Computed values

[HSE06 with spin–orbit coupling] hafnium zirconate (HfZrO4) (P4/nbm, tetragonal), p-type carriers: (S²σ/τ)_max at room temperature = 59 ×10¹⁰ W/(m K² s), (S²σ/τ)_max at T = 600 K = 100 ×10¹⁰ W/(m K² s), (S²σ/τ)_max at T = 900 K = 130 ×10¹⁰ W/(m K² s)
[r2SCAN with spin–orbit coupling] Lu3ScO6 (R-3), holes (remark: The holes are so heavy that they may hop rather than move in bands, which the calculation assumes): (S²σ/τ)_max at room temperature = 4.7 ×10¹⁰ W/(m K² s), (S²σ/τ)_max at T = 600 K = 5.2 ×10¹⁰ W/(m K² s), (S²σ/τ)_max at T = 900 K = 5.0 ×10¹⁰ W/(m K² s)
[r2SCAN with spin–orbit coupling] dipotassium magnesium dicarbonate (K2Mg(CO3)2) (R-3m, rhombohedral), electrons in the conduction band: (S²σ/τ)_max at room temperature = 4.4 ×10¹⁰ W/(m K² s), (S²σ/τ)_max at T = 600 K = 12 ×10¹⁰ W/(m K² s), (S²σ/τ)_max at T = 900 K = 20 ×10¹⁰ W/(m K² s)
[r2SCAN with spin–orbit coupling] Ho2O2(CN2) (P-3m1, trigonal), p-type carriers: (S²σ/τ)_max at room temperature = 17 ×10¹⁰ W/(m K² s), (S²σ/τ)_max at T = 600 K = 37 ×10¹⁰ W/(m K² s), (S²σ/τ)_max at T = 900 K = 52 ×10¹⁰ W/(m K² s)